Calculations on a neutral vacancy on the Ge sublattice in Ge5Si11 (P1) (site 1a at 0.49 0.43 0.69, Ge-rich) with DFT (r2SCAN) yield a formation energy before relaxation of 3.86 eV and a variation of the total magnetic moment of 0.0 μB.
Calculations on a neutral Pt vacancy in Pt2Sn3 (P63/mmc) (Pt-rich) with DFT (r2SCAN) yield a formation energy before relaxation of 2.15 eV and a variation of the total magnetic moment of 0.0 μB.
Calculations on a neutral vacancy on the Al sublattice in Al4Ba2CuGa3 (P-4m2) (site 1d at 0 0 0.5, Al-rich) with DFT (r2SCAN) yield a formation energy before relaxation of 1.22 eV and a variation of the total magnetic moment of 0.0 μB.
Calculations on a neutral vacancy on the vanadium sublattice in C40 vanadium disilicide (V-rich) with DFT (r2SCAN) yield a formation energy before relaxation of 3.59 eV.
Calculations on a neutral vacancy on the Te sublattice in Sb2Se2Te (R3m) (Te-rich) with r2SCAN+rVV10 yield a formation energy before relaxation of 1.82 eV and a variation of the total magnetic moment of 0.0 μB.
Calculations on a neutral La vacancy in LaFe4P12 (Im-3) (La-rich) with DFT (r2SCAN) yield a formation energy before relaxation of 5.89 eV.
Calculations on a neutral S vacancy in WMoS4 (Amm2) (site 4d at 0 0.12 0.33, S-rich) with r2SCAN+rVV10 yield a formation energy before relaxation of 3.31 eV and a variation of the total magnetic moment of 0.0 μB.
Calculations on a neutral vacancy on the F sublattice in Ag2F5 (P-1) (site 2i at 0.47 0.57 0.88, F-rich) with DFT (r2SCAN) yield a formation energy before relaxation of 2.13 eV and a variation of the total magnetic moment of 1 μB.
Calculations on a neutral Ca vacancy in CaRu4Sn6 (I-42m) (Ca-rich) with DFT (r2SCAN) yield a formation energy before relaxation of 3.65 eV and a variation of the total magnetic moment of 0.0 μB.
With DFT (r2SCAN), we obtain for a neutral vacancy on the Fe sublattice in Fe4ScTi (F-43m) (Fe-rich) a formation energy before relaxation of 2.92 eV and a variation of the total magnetic moment of -2.4 μB.
With DFT (r2SCAN), we obtain for a neutral vacancy on the Y sublattice in B2Ni7Y3 (P6_3/mmc) (site 4f at 1/3 2/3 0.03, Y-rich) a formation energy before relaxation of 2.22 eV and a variation of the total magnetic moment of 0.0 μB.
Calculations on a neutral vacancy on the Ni sublattice in trinickel silicide (Ni3Si) (Pm-3m) (Ni-rich) with DFT (r2SCAN) yield a formation energy before relaxation of 1.67 eV and a variation of the total magnetic moment of 0.0 μB.
With DFT (r2SCAN), we obtain for a neutral Al vacancy in VAl10 (Fd-3m) (site 16d at 0.5 0.5 0.5, Al-rich) a formation energy before relaxation of 0.89 eV and a variation of the total magnetic moment of 0.0 μB.
Calculations on a neutral O vacancy in Ru3IrO8 (Immm) (site 8n at 0.25 0.19 0, O-rich) with DFT (r2SCAN) yield a formation energy before relaxation of 4.13 eV and a variation of the total magnetic moment of -0.2 μB.
With DFT (r2SCAN), we obtain for a neutral Si vacancy in Sc2Rh5SiB2 (P4/mbm) (Si-rich) a formation energy before relaxation of 2.75 eV and a variation of the total magnetic moment of 0.0 μB.
With DFT (r2SCAN), we obtain for a neutral vacancy on the Mo sublattice in GaMo4Se4Te4 (F-43m) (Mo-rich) a formation energy before relaxation of 2.62 eV and a variation of the total magnetic moment of 0.0 μB.
Calculations on a neutral vacancy on the I sublattice in Gd7I12Ru (R-3) (site 18f at 0.05 0.19 0.84, I-rich) with r2SCAN+rVV10 yield a formation energy before relaxation of 3.44 eV and a variation of the total magnetic moment of 1 μB.
With DFT (r2SCAN), we obtain for a neutral vacancy on the Hf sublattice in Hf5N2 (C2/c) (site 8f at 0.1 0.43 0.96, Hf-rich) a formation energy before relaxation of 4.14 eV.
Calculations on a neutral vacancy on the Cu sublattice in orthorhombic lithium copper vanadate (Cu-rich) with DFT (r2SCAN) yield a formation energy before relaxation of 4.03 eV and a variation of the total magnetic moment of 2.9 μB.
Calculations on a neutral vacancy on the vanadium sublattice in S4SbV (C2/m) (V-rich) with r2SCAN+rVV10 yield a formation energy before relaxation of 6.78 eV and a variation of the total magnetic moment of 1 μB.
Calculations on a neutral vacancy on the Mn sublattice in La3Mn4Sn4 (Immm) (Mn-rich) with DFT (r2SCAN) yield a formation energy before relaxation of 0.53 eV and a variation of the total magnetic moment of 3.6 μB.
With DFT (r2SCAN), we obtain for a neutral vacancy on the Se sublattice in Ca2CuFeO3Se (P4/nmm) (Se-rich) (remark: Another defect let the crystal relax to a form that is 2 meV per atom lower, so the crystal is unstable at 0 K, and these numbers are for the undistorted form) a formation energy before relaxation of 3.34 eV and a variation of the total magnetic moment of 0.0 μB.
With r2SCAN+rVV10, we obtain for a neutral Sb vacancy in ScSb3S6 (P21/m) (site 2e at 0.57 0.25 0.16, Sb-rich) a formation energy before relaxation of 3.40 eV.
Calculations on a neutral vacancy on the Sn sublattice in CoSn3 (Cmce) (site 16g at 0.17 0.2 0.7, Sn-rich) with DFT (r2SCAN) yield a formation energy before relaxation of 1.42 eV and a variation of the total magnetic moment of 0.0 μB.